Simulation summary

Task: estimate the r2SCAN with HSE06 band edges result for S on Cl's site in NdOCl (P4/nmm) (remark: further charges may be stable; 4f levels left out).
Answer: (3+/+) charge transition level above the VBM 1.55 eV and (3+/+) charge transition level below the CBM 4.52 eV

Task: estimate the DFT-HSE06 result for tellurium-site chlorine next to tellurium-site chlorine in ZnTe (zinc telluride) (remark: the host may rearrange around Cl_Te–Cl_Te(0); the host may rearrange around Cl_Te–Cl_Te(-2)).
Answer: (0/2-) charge transition level above the VBM 2.15 eV and (0/2-) charge transition level below the CBM 0.09 eV

Q: What does DFT-HSE06 give for tantalum-site antimony in melt-quenched amorphous O-Ta (28.6 at.% Ta, balance O) (site-averaged) (remark: this method failed its lab check; a learned potential made the glass)?
A: The (+/0) charge transition level above the VBM is 0.83 eV, the (+/0) charge transition level below the CBM is 4.05 eV, the (0/-) charge transition level above the VBM is 3.82 eV, the (0/-) charge transition level below the CBM is 1.07 eV, the (-/2-) charge transition level above the VBM is 2.53 eV and the (-/2-) charge transition level below the CBM is 2.35 eV.

Task: estimate the DFT-HSE06 result for B vacancy in Ba4B2ON4 (Cmce).
Answer: (3+/2+) charge transition level above the VBM 0.04 eV, (3+/2+) charge transition level below the CBM 3.97 eV, (2+/+) charge transition level above the VBM 1.59 eV, (2+/+) charge transition level below the CBM 2.41 eV, (+/0) charge transition level above the VBM 2.74 eV and (+/0) charge transition level below the CBM 1.26 eV

Task: estimate the DD-RSH-CAM result for interstitial hydrogen in Hg2P2Se6 (C2/c, monoclinic).
Answer: (+/-) charge transition level above the VBM 1.57 eV and (+/-) charge transition level below the CBM 0.57 eV

Task: estimate the r2SCAN+rVV10 with HSE06 band edges result for Li on Cd's site in wurtzite CdS (P63mc) (remark: further charges may be stable).
Answer: (+/-) charge transition level above the VBM 0.23 eV and (+/-) charge transition level below the CBM 2.00 eV

Q: What does r2SCAN with HSE06 band edges give for oxygen-site chlorine in PtP2O6 (Pmna, orthorhombic) (Wyckoff site 8i, x = 0.11, y = 0.26, z = 0.83)?
A: The (+/0) charge transition level above the VBM is 2.20 eV, the (+/0) charge transition level below the CBM is 2.19 eV, the (0/-) charge transition level above the VBM is 2.47 eV and the (0/-) charge transition level below the CBM is 1.92 eV.

Task: estimate the r2SCAN with HSE06 band edges result for a vacancy on the oxygen sublattice in Ba2PtZrO6 (Fm-3m, cubic) (remark: further charges may be stable).
Answer: (2+/+) charge transition level above the VBM 0.45 eV, (2+/+) charge transition level below the CBM 2.86 eV, (+/0) charge transition level above the VBM 1.14 eV and (+/0) charge transition level below the CBM 2.17 eV

Q: What does DFT-r2SCAN give for a vacancy on the oxygen site in melt-quenched amorphous O-Al-Si (25 at.% Al and 12.5 at.% Si, balance O) (site-averaged) (remark: the same calculation in HSE06 failed its lab check; a learned potential made the glass)?
A: The (2+/+) charge transition level above the VBM is 3.22 eV, the (+/0) charge transition level above the VBM is 1.83 eV, the (0/-) charge transition level above the VBM is 4.52 eV, the (-/2-) charge transition level above the VBM is 4.42 eV, the (2+/0) charge transition level above the VBM is 2.52 eV and the (0/2-) charge transition level above the VBM is 4.47 eV.

Task: estimate the DFT-HSE06 result for Co on Mg's site in Mg2CdZn2Te5 (I-4m2).
Answer: (0/-) charge transition level above the VBM 1.86 eV and (0/-) charge transition level below the CBM 0.47 eV

Task: estimate the DFT-HSE06 result for oxygen-site hydrogen in melt-quenched amorphous O-Si (33.3 at.% Si, balance O) (site-averaged) (remark: this method failed its lab check; a learned potential made the glass; HSE06 spreads holes too much in silica).
Answer: (+/0) charge transition level above the VBM 4.61 eV, (+/0) charge transition level below the CBM 2.88 eV, (0/-) charge transition level above the VBM 5.35 eV, (0/-) charge transition level below the CBM 2.15 eV, (+/-) charge transition level above the VBM 4.98 eV and (+/-) charge transition level below the CBM 2.52 eV

Task: estimate the DFT-HSE06 result for oxygen-site nitrogen in LaTa3O9 (C2/m, monoclinic) (8j site at (0.01, 0.24, 0.77)) (remark: further charges may be stable).
Answer: (3+/2+) charge transition level above the VBM 1.05 eV, (3+/2+) charge transition level below the CBM 2.74 eV, (2+/0) charge transition level above the VBM 1.53 eV, (2+/0) charge transition level below the CBM 2.26 eV, (0/-) charge transition level above the VBM 1.59 eV and (0/-) charge transition level below the CBM 2.20 eV

Q: What does DFT-r2SCAN give for hafnium-site silicon next to hafnium-site tantalum in HfZrO4 (HZO) (Pc, monoclinic) (compositionally ordered alloy) (remark: some electrons of Si_Hf–Ta_Hf(-2) may be the host's own; some electrons of Si_Hf–Ta_Hf(-4) may be the host's own; Si_Hf–Ta_Hf(-4) may not be converged)?
A: The (2-/4-) charge transition level above the VBM is 4.49 eV.

Task: estimate the DFT-HSE06 result for a vacancy on the germanium sublattice in Al2Ge2O7 (C2/c, monoclinic) (remark: further charges may be stable).
Answer: (2+/+) charge transition level above the VBM 1.98 eV, (2+/+) charge transition level below the CBM 3.64 eV, (+/0) charge transition level above the VBM 2.11 eV, (+/0) charge transition level below the CBM 3.51 eV, (0/2-) charge transition level above the VBM 2.79 eV and (0/2-) charge transition level below the CBM 2.83 eV

Q: What does r2SCAN with HSE06 band edges give for Zr on Si's site in HfSiO4 (I41/amd)?
A: The (0/2-) charge transition level above the VBM is 6.49 eV, the (0/2-) charge transition level below the CBM is 0.76 eV, the (2-/3-) charge transition level above the VBM is 6.93 eV, the (2-/3-) charge transition level below the CBM is 0.31 eV, the (3-/4-) charge transition level above the VBM is 7.21 eV and the (3-/4-) charge transition level below the CBM is 0.04 eV.

Task: estimate the DFT-HSE06 result for silicon-site gallium in BaRh2Si9 (C2/c, monoclinic) (Wyckoff site 8f, x = 0.0, y = 0.34, z = 0.52).
Answer: (0/-) charge transition level above the VBM 0.00 eV and (0/-) charge transition level below the CBM 0.34 eV

Task: estimate the r2SCAN with HSE06 band edges result for the oxygen self-interstitial in Cd2(SO4)(OH)2 (C2/c, monoclinic).
Answer: (+/0) charge transition level above the VBM 1.25 eV, (+/0) charge transition level below the CBM 3.32 eV, (0/2-) charge transition level above the VBM 3.15 eV and (0/2-) charge transition level below the CBM 1.42 eV

Task: estimate the DD-RSH-CAM result for a vacancy on the oxygen sublattice in Ba2CaC6O6N6 (R-3, rhombohedral) (remark: further charges may be stable).
Answer: (-/2-) charge transition level above the VBM 7.35 eV and (-/2-) charge transition level below the CBM 0.46 eV

Q: What does DFT-HSE06 give for phosphorus-site carbon in zinc-blende aluminum phosphide?
A: The (0/-) charge transition level above the VBM is 0.14 eV and the (0/-) charge transition level below the CBM is 2.15 eV.

Task: estimate the DFT-HSE06 result for sulfur-site nitrogen in tetragonal silver gallium sulfide.
Answer: (0/-) charge transition level above the VBM 0.61 eV and (0/-) charge transition level below the CBM 1.66 eV

Q: What does r2SCAN with HSE06 band edges give for calcium-site lanthanum in scheelite-type calcium molybdate (I4_1/a, tetragonal) (remark: further charges may be stable)?
A: The (+/0) charge transition level above the VBM is 3.78 eV and the (+/0) charge transition level below the CBM is 1.10 eV.

Q: What does DFT-r2SCAN give for In on Ti's site in amorphous SrTiO3 (mean over sites) (remark: the same calculation in HSE06 failed its lab check; a learned potential made the glass)?
A: The (0/-) charge transition level above the VBM is 0.29 eV, the (-/2-) charge transition level above the VBM is 3.63 eV, the (2-/3-) charge transition level above the VBM is 2.99 eV and the (-/3-) charge transition level above the VBM is 3.31 eV.

Task: estimate the DFT-r2SCAN result for a carbon-on-silicon antisite next to a vacancy on the silicon sublattice in 4H-silicon carbide (P6_3mc, hexagonal) (remark: C_Si–v_Si(-4) may not be converged; C_Si–v_Si can rearrange into a lower defect; at or just beyond a band edge in HSE06).
Answer: (3-/4-) charge transition level above the VBM 2.79 eV

Q: What does r2SCAN with HSE06 band edges give for bromine-site oxygen in Cu3P4S3Br3 (Pnma, orthorhombic) (crystallographic site 8d, x/a = 0.2, y/b = 0.05, z/c = 0.84)?
A: The (+/0) charge transition level above the VBM is 0.34 eV, the (+/0) charge transition level below the CBM is 2.37 eV, the (0/-) charge transition level above the VBM is 1.27 eV and the (0/-) charge transition level below the CBM is 1.44 eV.